| Compound | Symmetry | Method | Result |
|---|---|---|---|
| fluorite-type nickel disilicide | - | OFR2 | cell volume V 156.4 Å³; number of atoms in the cell 12 |
| SnBr2 | C2/m | rVV10 | cell volume (18 atoms) 579.2 Å³; volume per atom 32.18 Å³ |
| CdCoOS | P4/nmm, #129 | CHGNet 0.3.0 (machine-learned potential) | cell volume 138.4 Å³; number of atoms in the cell 8 |
| Pb4MgSnTe6 | P-3m1, #164 | MACE-MPA-0 (machine-learned potential) | unit cell volume (12 atoms) 402.0 Å³; volume per atom 33.50 Å³ |
| Zr2TiSiO8 | Pm, #6 | HSE06 | unit cell volume (Z = 1) 144.1 Å³ |
| InSiSe3 | P-31m, #162 | r2SCAN | conventional cell volume (Z = 2) 262.4 Å³ |
| ScRhIr2B2 | Cmmm, #65 | r2SCAN | volume of the conventional unit cell (12 atoms) 152.9 Å³ |
| Li2PdSi | P63/mmc, #194 | r2SCAN | volume of the conventional unit cell 124.6 Å³; number of atoms in the cell 8 |